In2Ag2Mg2La in R-3m by r2SCAN -> Drude plasma energy ħΩ_p 4.69 eV, rms band velocity at the Fermi level 6.48 ×10⁵ m/s, product of resistivity and mean free path 15.0 ×10⁻¹⁶ Ω m², min. plasma freq. 3.90 eV, largest principal value of ωp 5.05 eV, ρλ product along the best axis 13.1 ×10⁻¹⁶ Ω m²
Y4FeBi in C2/c by r2SCAN -> magnetization M 0.00 μB per atom
BiAg2LaO2S2 in P4mm by r2SCAN -> Fröhlich coupling constant α for electrons 1.30, electron-polaron binding energy Eb 42 meV, conduction-band polaron mass 0.34 m0, average LO phonon energy 32 meV
MgSi2B12 in Pnma, Si vacancy, site 4c at 0.08 0.25 0.87 by DD-RSH-CAM -> trap level Et − Ev (3-/2-) 2.07 eV, trap depth Ec − Et (3-/2-) 0.67 eV